Calculated properties

formula	space group	theory	remark	result
orthorhombic ordered Mg0.5Hg0.5Te	No. 31	r2SCAN with spin–orbit coupling	The undoped crystal's own electrons and holes change the coefficient by 10 μV/K or more up to 10¹⁸ per cm³ at 900 K, and the second set's often at heavier doping and lower temperature too. Those values hang on the gap, and on giving electrons and holes the same relaxation time. r2SCAN usually makes a gap too narrow. HSE06 gives these bands a gap of 1.14 eV	intrinsic S_aa(600 K) -320 μV K⁻¹; intrinsic S_aa(900 K) -220 μV K⁻¹; undoped b-axis Seebeck coefficient at 600 K -632 μV K⁻¹; undoped b-axis Seebeck coefficient at 900 K -412 μV K⁻¹; thermoelectric power of the undoped crystal parallel to the c axis at 600 K -482 μV K⁻¹; thermoelectric power of the undoped crystal parallel to the c axis at 900 K -300 μV K⁻¹
rhombohedral Sc8As3PS3	No. 166	r2SCAN meta-GGA	-	partial DOS of Sc 3d states at E_F per eV and Sc atom 0.72; partial DOS of As 4s states at E_F per eV and As atom 0.002; partial DOS of As 4p states at E_F per eV and As atom 0.089; partial DOS of P 3p states at E_F per eV and P atom 0.031; partial DOS of S 3p states at E_F per eV and S atom 0.058